Computed values

KGeSb (space group R-3m, no. 166); AMSET without the carriers' screening of phonons (r2SCAN's bands fitted to HSE06's, with spin-orbit coupling); electron mobility at room temperature (AMSET): 304 cm² V⁻¹ s⁻¹; peak n-type thermoelectric power factor S²σ at room temperature from AMSET: 38.9 μW/(cm K²); Seebeck coefficient calculated with AMSET at room temperature and an electron concentration of 10¹⁹ cm⁻³: -300 μV/K; ZT at optimal n-type doping (T = 300 K, assumed κ_L): 0.75; second-best-axis μ_n at room temperature computed with AMSET: 396 cm² V⁻¹ s⁻¹; inverse electron lifetime due to polar phonons in the impurity-free crystal at room temperature: 19.9 per ps